DFT results

We ran r2SCAN+rVV10 on Tl4HfSe4 [P-43m] and found that its unit cell volume (Z = 1) is 286.1 Å³.
When LaCuCdAs2 [P3m1, trigonal] is calculated with DFT-PBEsol, the volume of the conventional unit cell (Z = 1) is 111.5 Å³.
When Cu2SiS3 [Cmc21] is calculated with r2SCAN-L, the unit-cell volume is 420.9 Å³, the number of atoms in the cell is 24 and the volume per atom is 17.54 Å³.
When Hf3Si3N8 [C2, monoclinic] is calculated with DFT-r2SCAN, the unit cell volume is 324.7 Å³, the number of atoms in the cell is 28 and the volume per atom is 11.60 Å³.
When BiSbO3 [R-3, rhombohedral] is calculated with MACE-MPA-0 (machine-learned potential), the conventional cell volume (hexagonal axes) is 508.5 Å³, the number of formula units Z is 6 and the volume per atom is 16.95 Å³.
We ran r2SCAN+rVV10 on PaS2I [Cmcm, orthorhombic] and found that its volume of the conventional unit cell (Z = 4) is 420.0 Å³ and its volume per atom is 26.25 Å³.
We ran DFT (LDA) on half-Heusler MgPtSb and found that its unit cell volume (Z = 4) is 241.1 Å³.
We ran DFT-PBE on EuPd2Ge2 [P4/nmm, tetragonal] and found that its cell volume V (10 atoms) is 195.8 Å³ and its volume per atom is 19.58 Å³.